Computed values

| crystal | symmetry | functional | remark | result |
|---|---|---|---|---|
| La3Ni13B2 | P6/mmm | r2SCAN meta-GGA | the magnetic order is undecided | total spin moment per formula unit 0.00 μB |
| Sr3Ga2As4 | C2/c | r2SCANh | - | net moment per formula unit 0.00 μB |
| CuPtO2 | Pmmm | r2SCAN+U | the magnetic order is undecided | net moment per formula unit 0.00 μB |
| FePt4Pd | P4/mmm | OFR2 | - | magnetic moment 3.67 μB/formula unit |
| Ta5Mn4Co | P4/mmm | DFT-LDA | other calculations of this phase find no net moment | magnetic moment 0.84 μB/formula unit |
| beta-chromium oxyhydroxide | Pmn21 | r2SCAN meta-GGA | - | net moment per formula unit 0.00 μB |
| SrYbHf2O6 | Pmc21 | r2SCAN meta-GGA | - | magnetic moment 0.00 μB/formula unit |
| Ti5Nb3SnO | C2221 | DFT (PBEsol) | - | total spin moment per formula unit 0.00 μB |
| UPu3P4 | Pm-3m | r2SCAN meta-GGA | - | total magnetic moment per formula unit 0.00 μB |
| Cu2CoSnS4 (copper cobalt tin sulfide) | Fmm2 | DFT (PBEsol) | - | magnetic moment 0.00 μB per formula unit |
| Na2Nb4O11 | Cc | r2SCAN meta-GGA | - | total magnetic moment 0.00 μB per formula unit |
| TlNiF4 | I41/a | r2SCAN+U | - | total spin moment 0.00 μB per formula unit |
| Y2Sc3Ni3 | Pbcm | r2SCAN meta-GGA | the magnetic order is undecided | total spin moment 0.35 μB/formula unit |
| Mn4CoPd2Ni | I4/mmm | WC | another spin order may be lower | total spin moment per formula unit 18.00 μB |
| Mg2InB3 | C2/m | r2SCAN meta-GGA | - | total magnetic moment per formula unit 0.00 μB |
| CdTi9S16 | P-3m1 | r2SCAN meta-GGA | the magnetic order is undecided | magnetic moment 0.66 μB per formula unit |
| SnOS | C2/c | r2SCAN+rVV10 | - | total magnetization 0.00 μB per formula unit |
| MnPtO4 | Cmmm | r2SCAN+U | - | total magnetic moment per formula unit 3.17 μB |
| SrNi5 | Cmcm | r2SCAN meta-GGA | - | total spin moment 2.83 μB per formula unit |
| MoMn2Al5 | I4/mmm | DFT (PBEsol) | another spin order may be lower | total spin moment 3.98 μB/formula unit |
| YCrFeCoC | Pmmm | DFT-LDA | another spin order may be lower | total magnetic moment per formula unit 1.52 μ_B |
| BaPb2Ti2O7 | Imm2 | r2SCAN meta-GGA | - | total spin moment 0.00 μB/formula unit |
| Rb3VO3F2 | Fmm2 | r2SCAN meta-GGA | - | total magnetic moment per formula unit 0.00 μB |
| HeFe2F6 | Fm-3m | r2SCAN+U | - | total magnetization 0.00 μB per formula unit |
| RuCo8 | I4/mmm | r2SCAN meta-GGA | another spin order may be lower | net magnetic moment 16.52 μB/formula unit |
| sulvanite-type copper tantalum selenide | P-43m | HSEsol | - | magnetic moment 0.00 μB/formula unit |
| CsNbMoO6 | Cc | r2SCAN meta-GGA | - | magnetic moment 0.00 μB per formula unit |
| La6InGe2 | Immm | r2SCAN meta-GGA | - | magnetic moment 0.94 μB/formula unit |
| V5Mn2Zn3 | Pm | r2SCAN meta-GGA | - | total spin moment 0.00 μB/formula unit |
| Hg3AlI4 | P-1 | r2SCAN+D4 | - | magnetic moment per formula unit 0.00 μB |
| La11V4O26 | P-1 | r2SCAN+U | the magnetic order is undecided | magnetic moment per formula unit 1.00 μB |
| NbTe2I2 | C2/m | vdW-DF-cx | - | magnetic moment 0.00 μB/formula unit |